TaMnIr2 (I4/mmm) by r2SCAN meta-GGA -> electric field gradient asymmetry η at the tantalum nucleus 0.00
cubic PdCu3(100)/monoclinic TaON(100) by r²SCAN+rVV10 (remark: this method failed a lab check: work of separation) -> separation work 1.62 J/m2
AgPdZr2F11 (C2/m) by r2SCAN meta-GGA -> mean local plus induced spin moment per Pd atom 2 μ_B
VSeS (Pm), no spin by rev-vdW-DF2 -> a-axis length 5.604 angstrom, lattice parameter b 3.236 angstrom, c lattice constant 12.11 angstrom, density ρ 4.977 g/cm³, mean nearest-neighbor separation 2.377 angstrom
Ni2Ga3 on InAlAs2(001) by r²SCAN with HSE06 band edges (remark: this method failed its lab check) -> Schottky barrier height for electrons 0.60 eV, Schottky barrier height for holes 0.76 eV
Zn5Ga3 (I-4m2) by r2SCAN meta-GGA -> imaginary part of the interband dielectric function at 0.5 eV 215, imaginary part of the interband dielectric function at 0.75 eV 72, imaginary part of the interband dielectric function at 1 eV 34, imaginary part of the interband dielectric function at 1.25 eV 22, imaginary part of the interband dielectric function at 1.5 eV 21, imaginary part of the interband dielectric function at 2 eV 21
Ca3LaFe4Sn12 (Pm-3n) by r2SCAN meta-GGA -> density ρ 6.88 g/cm³, cohesive energy of the solid 3.61 eV per atom, density of states at the Fermi energy 0.49 per eV per atom
Ca2LaAgTe4 (P2/m) by r²SCAN+rVV10 (remark: has imaginary modes; without LO-TO splitting) -> highest phonon wavenumber at q = 0 (without LO–TO splitting) 208 cm^-1
ordered BaZn0.5Cd0.5 (P4/mmm) by WC -> enthalpy of formation -0.23 eV per atom
CaLaPd4Ga2 (P-6m2) by r2SCAN meta-GGA (remark: metallic, and in good metals electrons carry most of the heat) -> B/G 2.57, longitudinal wave velocity 3.87 km/s, transverse sound velocity 1.96 km/s, average acoustic velocity 2.20 km/s, Debye temperature θD 241 K, κ_min 0.59 W/(m K)
V4O7F5 (P1) by r²SCAN+U -> elastic stiffness constant C11 79.8 GPa, elastic stiffness constant C12 15.9 GPa, elastic stiffness constant C13 -10.2 GPa, elastic stiffness constant C22 131 GPa, elastic stiffness constant C23 27.3 GPa, elastic stiffness constant C33 79.4 GPa
Sr2P2S6 (P2_1/c), Cl substitutional on S, 4e site (0.36, 0.5, 0.26) by HSE06 hybrid DFT -> charge-state transition level (−/+) referenced to the VBM 2.11 eV, charge-state transition level (−/+) under the CBM 2.17 eV
Ge2SnN4 (R3m) by PET-MAD-S 1.6 (machine-learned potential) -> Voigt–Reuss–Hill shear modulus 129.0 GPa, Young's modulus (Voigt–Reuss–Hill average) 321.7 GPa, C11 408.0 GPa, C12 127.6 GPa, C13 93.90 GPa, C33 457.9 GPa
LaMgRu (C2/m) by r2SCAN meta-GGA (remark: metallic, and in good metals electrons carry most of the heat) -> B/G 2.39, longitudinal wave velocity 3.88 km/s, transverse sound velocity 2.01 km/s, average acoustic velocity 2.25 km/s, Debye temperature θD 235 K, κ_min 0.54 W/(m K)
HfAuZn11 (C2/m) by r2SCAN meta-GGA -> volume 14.9 Å3/atom
Rh3Sn (Pm-3m) by TPSS -> volume 15.1 Å3/atom
K4PdO4 (I4/m) by r2SCAN meta-GGA -> unscreened plasma frequency 1.02 eV, square root of the mean-square Fermi velocity 1.22 ×10⁵ m/s, ρ0 × λ 58.4 ×10⁻¹⁶ Ω m², lowest plasma frequency ωp 0.24 eV, maximum plasma frequency 1.73 eV, ρλ product along the best axis 20.2 ×10⁻¹⁶ Ω m²
palladium triphosphide (PdP3) (Im-3) by r²SCAN with the coupling to phonons -> γ (r2SCAN, with SOC correction if any) 8.43 mJ/(mol K²)
lanthanum fluorosulfide (LaSF) (P6_3/mmc), calculated at 300 K by r2SCAN meta-GGA -> median MFP of heat-carrying phonons 11 nm, v_median of heat-carrying phonons 2.6 km/s, median phonon scattering time for heat-carrying modes 4.4 ps
wurtzite AlN (P63mc), O on N's site next to S on N's site by HSE06 hybrid DFT -> charge-state transition level (0/2+) referenced to the VBM 4.30 eV, charge-state transition level (0/2+) under the CBM 1.30 eV
MgZn2MoN4 (I-42m) by r2SCAN meta-GGA -> ordinary refractive index 2.472, index of refraction for c-polarized light 2.671
Rb2LiAgThO4 (Cm) by HSE06 hybrid DFT -> lowest ω_opt(Γ) (< 0 if imaginary) 56.30 cm^-1
MnCoAs (Pnma) by r2SCAN meta-GGA -> compression modulus 90 GPa
PdPt2As (Cmcm) by r2SCAN meta-GGA -> unscreened plasma frequency 4.84 eV, square root of the mean-square Fermi velocity 6.59 ×10⁵ m/s, ρ0 × λ 14.4 ×10⁻¹⁶ Ω m², lowest plasma frequency ωp 4.17 eV, maximum plasma frequency 5.30 eV, ρλ product along the best axis 13.0 ×10⁻¹⁶ Ω m²